Within r2SCAN meta-GGA, CaYPd6 [P-6m2, #187] is found to have a Ca 3d projected DOS at the Fermi level (states/eV per Ca atom) of 0.18, an Y 4d projected DOS at the Fermi level (states/eV per Y atom) of 0.42 and a Pd 4d projected DOS at the Fermi level (states/eV per Pd atom) of 0.30. Within r2SCAN meta-GGA, NbRh4Pt4 [I4/mmm, #139] is found to have a Nb 4d projected DOS at the Fermi level (states/eV per Nb atom) of 0.20, a Rh 4d projected DOS at the Fermi level (states/eV per Rh atom) of 1.02 and a Pt 5d projected DOS at the Fermi level (states/eV per Pt atom) of 0.56. ZrVB4 [P6/mmm, #191] was studied in r2SCAN meta-GGA, where its Zr 4d projected DOS at the Fermi level (states/eV per Zr atom) equals 0.34, its V 3d projected DOS at the Fermi level (states/eV per V atom) equals 1.10 and its B 2p projected DOS at the Fermi level (states/eV per B atom) equals 0.081. Within r2SCAN+rVV10, CeNpAsO [P2_1, #4] is found to have a Ce 5d projected DOS at the Fermi level (states/eV per Ce atom) of 0.42, a Ce 4f projected DOS at the Fermi level (states/eV per Ce atom) of 1.16, a Np 6d projected DOS at the Fermi level (states/eV per Np atom) of 0.43, a Np 5f projected DOS at the Fermi level (states/eV per Np atom) of 0.37, an As 4s projected DOS at the Fermi level (states/eV per As atom) of 0.009 and an As 4p projected DOS at the Fermi level (states/eV per As atom) of 0.094.